First-principles data

triclinic Ir2Ti6CoSr7O24 (space group #1) by DFT-HSE06 (remark: the magnetic order is undecided) -> total spin moment 1.00 μB/formula unit
rhombohedral USrBa2O6 (space group #148) by DFT-PBEsol -> total spin moment 0.00 μB/formula unit
orthorhombic Mn2CuF6 (space group #65) by r²SCAN+U -> total spin moment 9.0 μB/formula unit
tetragonal GaZnTiHf (space group #119) by DFT-r2SCAN -> total spin moment 0.00 μB/formula unit
Pt3PdFe4 (space group P4mm) by PBEsol+SOC (remark: another spin order may be lower) -> total spin moment 12.58 μB/formula unit
monoclinic Cu2Pd2Ag4Fe (space group #8) by OFR2 (remark: another spin order may be lower) -> total spin moment 3.44 μB/formula unit
BaFePtO6 (space group P-31c) by DFT-HSE06 (remark: another spin order may be lower) -> total spin moment 2.00 μB/formula unit
monoclinic Al2NiCo (space group #6) by DFT-PBE -> total spin moment 0.31 μB/formula unit
cubic BiMn4Cu3O12 (space group #204) by PBE+U -> total spin moment 15.96 μB/formula unit
cubic NiMn4InSe8 (space group #216) by DFT-PBEsol (remark: another spin order may be lower) -> total spin moment 13.68 μB/formula unit
tetragonal Cu5Co (space group #123) by DFT-r2SCAN (remark: another spin order may be lower) -> total spin moment 1.77 μB/formula unit
orthorhombic V2CaO5 (space group #59) by r²SCAN+U -> total spin moment 0.00 μB/formula unit
cubic Ni2MnMg3 (space group #227) by DFT-r2SCAN (remark: the magnetic order is undecided) -> total spin moment 3.89 μB/formula unit
rhombohedral AgGe2SbTe4 (space group #160) by r²SCAN+rVV10 -> total spin moment 0.00 μB/formula unit
monoclinic Zn3PIBr2 (space group #6) by r²SCAN+rVV10 -> total spin moment 0.00 μB/formula unit
ε-TaN (space group #189) by DFT-r2SCAN -> total spin moment 0.00 μB/formula unit